{"formula": "hexagonal K3HoSi2O7", "sg": "P6_3/mcm, hexagonal", "xc": "r2SCAN meta-GGA", "vibrational contribution to the entropy at 50 K [J/(mol K)]": 23, "vibrational contribution to the entropy at 100 K [J/(mol K)]": 87, "vibrational contribution to the entropy at 200 K [J/(mol K)]": 203, "vibrational contribution to the entropy at 298 K [J/(mol K)]": 291, "vibrational contribution to the entropy at 600 K [J/(mol K)]": 480, "vibrational contribution to the entropy at 1000 K [J/(mol K)]": 636}
{"formula": "monoclinic Ag2Ga2Te3Se", "sg": "C2, monoclinic", "xc": "r2SCAN+rVV10", "vibrational contribution to the entropy at 50 K [J/(mol K)]": 71.2, "vibrational contribution to the entropy at 100 K [J/(mol K)]": 156.0, "vibrational contribution to the entropy at 200 K [J/(mol K)]": 274.4, "vibrational contribution to the entropy at 298 K [J/(mol K)]": 349.6, "vibrational contribution to the entropy at 600 K [J/(mol K)]": 486.4, "vibrational contribution to the entropy at 1000 K [J/(mol K)]": 588.0}
{"formula": "Mo6Co7", "sg": "R-3m", "xc": "r2SCAN meta-GGA", "vibrational contribution to the entropy at 50 K [J/(mol K)]": 25, "vibrational contribution to the entropy at 100 K [J/(mol K)]": 112, "vibrational contribution to the entropy at 200 K [J/(mol K)]": 277, "vibrational contribution to the entropy at 298 K [J/(mol K)]": 393, "vibrational contribution to the entropy at 600 K [J/(mol K)]": 611, "vibrational contribution to the entropy at 1000 K [J/(mol K)]": 775}
{"formula": "orthorhombic RbBe2PH2", "sg": "Cmcm, orthorhombic", "xc": "r2SCAN meta-GGA", "vibrational contribution to the entropy at 50 K [J/(mol K)]": 15.0, "vibrational contribution to the entropy at 100 K [J/(mol K)]": 37.8, "vibrational contribution to the entropy at 200 K [J/(mol K)]": 74.4, "vibrational contribution to the entropy at 298 K [J/(mol K)]": 105.6, "vibrational contribution to the entropy at 600 K [J/(mol K)]": 178.8, "vibrational contribution to the entropy at 1000 K [J/(mol K)]": 244.8}
{"formula": "Sr3AlN3", "sg": "P63/m", "xc": "r2SCAN meta-GGA", "vibrational contribution to the entropy at 50 K [J/(mol K)]": 14.7, "vibrational contribution to the entropy at 100 K [J/(mol K)]": 51.8, "vibrational contribution to the entropy at 200 K [J/(mol K)]": 121.8, "vibrational contribution to the entropy at 298 K [J/(mol K)]": 175.0, "vibrational contribution to the entropy at 600 K [J/(mol K)]": 284.9, "vibrational contribution to the entropy at 1000 K [J/(mol K)]": 371.0}
{"formula": "X1-gadolinium oxyorthosilicate (Gd2SiO5)", "xc": "r2SCAN meta-GGA", "vibrational contribution to the entropy at 50 K [J/(mol K)]": 12.8, "vibrational contribution to the entropy at 100 K [J/(mol K)]": 44.0, "vibrational contribution to the entropy at 200 K [J/(mol K)]": 108.0, "vibrational contribution to the entropy at 298 K [J/(mol K)]": 160.8, "vibrational contribution to the entropy at 600 K [J/(mol K)]": 276.8, "vibrational contribution to the entropy at 1000 K [J/(mol K)]": 372.0}
{"formula": "orthorhombic CaGe2O5", "xc": "r2SCAN meta-GGA", "vibrational contribution to the entropy at 50 K [J/(mol K)]": 4.0, "vibrational contribution to the entropy at 100 K [J/(mol K)]": 21.6, "vibrational contribution to the entropy at 200 K [J/(mol K)]": 72.8, "vibrational contribution to the entropy at 298 K [J/(mol K)]": 123.2, "vibrational contribution to the entropy at 600 K [J/(mol K)]": 239.2, "vibrational contribution to the entropy at 1000 K [J/(mol K)]": 335.2}
{"formula": "orthorhombic CaLaO(BO3)", "sg": "Pnma, orthorhombic", "xc": "r2SCAN meta-GGA", "vibrational contribution to the entropy at 50 K [J/(mol K)]": 9.1, "vibrational contribution to the entropy at 100 K [J/(mol K)]": 36.4, "vibrational contribution to the entropy at 200 K [J/(mol K)]": 93.1, "vibrational contribution to the entropy at 298 K [J/(mol K)]": 138.6, "vibrational contribution to the entropy at 600 K [J/(mol K)]": 238.0, "vibrational contribution to the entropy at 1000 K [J/(mol K)]": 320.6}
{"formula": "tetragonal Na4UMo4O16", "sg": "I4_1/a, tetragonal", "xc": "r2SCAN+U", "vibrational contribution to the entropy at 50 K [J/(mol K)]": 50, "vibrational contribution to the entropy at 100 K [J/(mol K)]": 168, "vibrational contribution to the entropy at 200 K [J/(mol K)]": 395, "vibrational contribution to the entropy at 298 K [J/(mol K)]": 570, "vibrational contribution to the entropy at 600 K [J/(mol K)]": 943, "vibrational contribution to the entropy at 1000 K [J/(mol K)]": 1242}
{"formula": "monoclinic PdF5", "sg": "C2/c, monoclinic", "xc": "r2SCAN+rVV10", "vibrational contribution to the entropy at 50 K [J/(mol K)]": 15.0, "vibrational contribution to the entropy at 100 K [J/(mol K)]": 43.8, "vibrational contribution to the entropy at 200 K [J/(mol K)]": 98.4, "vibrational contribution to the entropy at 298 K [J/(mol K)]": 141.6, "vibrational contribution to the entropy at 600 K [J/(mol K)]": 234.0, "vibrational contribution to the entropy at 1000 K [J/(mol K)]": 307.2}
{"formula": "orthorhombic YIrSn", "sg": "Pnma, orthorhombic", "xc": "r2SCAN meta-GGA", "vibrational contribution to the entropy at 50 K [J/(mol K)]": 16.2, "vibrational contribution to the entropy at 100 K [J/(mol K)]": 47.1, "vibrational contribution to the entropy at 200 K [J/(mol K)]": 91.5, "vibrational contribution to the entropy at 298 K [J/(mol K)]": 120.0, "vibrational contribution to the entropy at 600 K [J/(mol K)]": 171.3, "vibrational contribution to the entropy at 1000 K [J/(mol K)]": 209.4}
{"formula": "monoclinic Sr2Ti4O9F2", "sg": "C2/m, monoclinic", "xc": "r2SCAN meta-GGA", "vibrational contribution to the entropy at 50 K [J/(mol K)]": 22, "vibrational contribution to the entropy at 100 K [J/(mol K)]": 87, "vibrational contribution to the entropy at 200 K [J/(mol K)]": 226, "vibrational contribution to the entropy at 298 K [J/(mol K)]": 347, "vibrational contribution to the entropy at 600 K [J/(mol K)]": 602, "vibrational contribution to the entropy at 1000 K [J/(mol K)]": 809}
{"formula": "tetragonal Mg2HgZnSe4", "sg": "I-42m, tetragonal", "xc": "r2SCAN+rVV10", "vibrational contribution to the entropy at 50 K [J/(mol K)]": 52.8, "vibrational contribution to the entropy at 100 K [J/(mol K)]": 121.6, "vibrational contribution to the entropy at 200 K [J/(mol K)]": 228.0, "vibrational contribution to the entropy at 298 K [J/(mol K)]": 300.8, "vibrational contribution to the entropy at 600 K [J/(mol K)]": 435.2, "vibrational contribution to the entropy at 1000 K [J/(mol K)]": 536.0}
{"formula": "cubic Ba4MnSn3O12", "sg": "Im-3m, cubic", "xc": "r2SCAN+U", "vibrational contribution to the entropy at 50 K [J/(mol K)]": 28, "vibrational contribution to the entropy at 100 K [J/(mol K)]": 118, "vibrational contribution to the entropy at 200 K [J/(mol K)]": 308, "vibrational contribution to the entropy at 298 K [J/(mol K)]": 460, "vibrational contribution to the entropy at 600 K [J/(mol K)]": 772, "vibrational contribution to the entropy at 1000 K [J/(mol K)]": 1020}
{"formula": "cubic Cs3BiSe3", "sg": "P2_13, cubic", "xc": "r2SCAN+rVV10", "vibrational contribution to the entropy at 50 K [J/(mol K)]": 100.8, "vibrational contribution to the entropy at 100 K [J/(mol K)]": 194.6, "vibrational contribution to the entropy at 200 K [J/(mol K)]": 306.6, "vibrational contribution to the entropy at 298 K [J/(mol K)]": 374.5, "vibrational contribution to the entropy at 600 K [J/(mol K)]": 495.6, "vibrational contribution to the entropy at 1000 K [J/(mol K)]": 584.5}
{"formula": "C2H6N4O", "sg": "P21/c", "xc": "r2SCAN+rVV10", "vibrational contribution to the entropy at 50 K [J/(mol K)]": 16, "vibrational contribution to the entropy at 100 K [J/(mol K)]": 47, "vibrational contribution to the entropy at 200 K [J/(mol K)]": 104, "vibrational contribution to the entropy at 298 K [J/(mol K)]": 153, "vibrational contribution to the entropy at 600 K [J/(mol K)]": 270, "vibrational contribution to the entropy at 1000 K [J/(mol K)]": 385}
{"formula": "dolomite-type CaCo(CO3)2", "xc": "r2SCAN+U", "vibrational contribution to the entropy at 50 K [J/(mol K)]": 9, "vibrational contribution to the entropy at 100 K [J/(mol K)]": 40, "vibrational contribution to the entropy at 200 K [J/(mol K)]": 108, "vibrational contribution to the entropy at 298 K [J/(mol K)]": 165, "vibrational contribution to the entropy at 600 K [J/(mol K)]": 292, "vibrational contribution to the entropy at 1000 K [J/(mol K)]": 404}
{"formula": "tetragonal Zn2SnSe4", "sg": "I-4, tetragonal", "xc": "r2SCAN+rVV10", "vibrational contribution to the entropy at 50 K [J/(mol K)]": 37.8, "vibrational contribution to the entropy at 100 K [J/(mol K)]": 101.5, "vibrational contribution to the entropy at 200 K [J/(mol K)]": 198.8, "vibrational contribution to the entropy at 298 K [J/(mol K)]": 263.2, "vibrational contribution to the entropy at 600 K [J/(mol K)]": 382.2, "vibrational contribution to the entropy at 1000 K [J/(mol K)]": 471.1}
{"formula": "IrAsS4", "sg": "C2/m", "xc": "r2SCAN+rVV10", "vibrational contribution to the entropy at 50 K [J/(mol K)]": 9.6, "vibrational contribution to the entropy at 100 K [J/(mol K)]": 35.4, "vibrational contribution to the entropy at 200 K [J/(mol K)]": 96.6, "vibrational contribution to the entropy at 298 K [J/(mol K)]": 145.2, "vibrational contribution to the entropy at 600 K [J/(mol K)]": 243.0, "vibrational contribution to the entropy at 1000 K [J/(mol K)]": 317.4}
{"formula": "hexagonal SnNb3S6", "sg": "P6_3/mcm, hexagonal", "xc": "r2SCAN meta-GGA", "vibrational contribution to the entropy at 50 K [J/(mol K)]": 23, "vibrational contribution to the entropy at 100 K [J/(mol K)]": 73, "vibrational contribution to the entropy at 200 K [J/(mol K)]": 178, "vibrational contribution to the entropy at 298 K [J/(mol K)]": 260, "vibrational contribution to the entropy at 600 K [J/(mol K)]": 423, "vibrational contribution to the entropy at 1000 K [J/(mol K)]": 547}
{"formula": "orthorhombic tantala (Ta2O5)", "sg": "Pmmn, orthorhombic", "xc": "r2SCAN meta-GGA", "vibrational contribution to the entropy at 50 K [J/(mol K)]": 9.8, "vibrational contribution to the entropy at 100 K [J/(mol K)]": 36.4, "vibrational contribution to the entropy at 200 K [J/(mol K)]": 93.8, "vibrational contribution to the entropy at 298 K [J/(mol K)]": 142.1, "vibrational contribution to the entropy at 600 K [J/(mol K)]": 245.7, "vibrational contribution to the entropy at 1000 K [J/(mol K)]": 329.7, "experimental value": "Ta2O5 (β): standard entropy = 143.1 J/(mol K) (298 K)"}
{"formula": "low-barium disilicate (BaSi2O5)", "xc": "r2SCAN meta-GGA", "vibrational contribution to the entropy at 50 K [J/(mol K)]": 20.0, "vibrational contribution to the entropy at 100 K [J/(mol K)]": 51.2, "vibrational contribution to the entropy at 200 K [J/(mol K)]": 108.0, "vibrational contribution to the entropy at 298 K [J/(mol K)]": 154.4, "vibrational contribution to the entropy at 600 K [J/(mol K)]": 262.4, "vibrational contribution to the entropy at 1000 K [J/(mol K)]": 355.2, "experimental value": "standard entropy = 154 J/(mol K) (298 K)"}
{"formula": "Sr3O2(SO4)", "sg": "Cmc21", "xc": "r2SCAN meta-GGA", "vibrational contribution to the entropy at 50 K [J/(mol K)]": 34, "vibrational contribution to the entropy at 100 K [J/(mol K)]": 89, "vibrational contribution to the entropy at 200 K [J/(mol K)]": 180, "vibrational contribution to the entropy at 298 K [J/(mol K)]": 248, "vibrational contribution to the entropy at 600 K [J/(mol K)]": 394, "vibrational contribution to the entropy at 1000 K [J/(mol K)]": 513}
{"formula": "triclinic BaAuS6", "sg": "P-1, triclinic", "xc": "r2SCAN+rVV10", "vibrational contribution to the entropy at 50 K [J/(mol K)]": 41.6, "vibrational contribution to the entropy at 100 K [J/(mol K)]": 104.8, "vibrational contribution to the entropy at 200 K [J/(mol K)]": 204.0, "vibrational contribution to the entropy at 298 K [J/(mol K)]": 272.8, "vibrational contribution to the entropy at 600 K [J/(mol K)]": 404.8, "vibrational contribution to the entropy at 1000 K [J/(mol K)]": 504.8}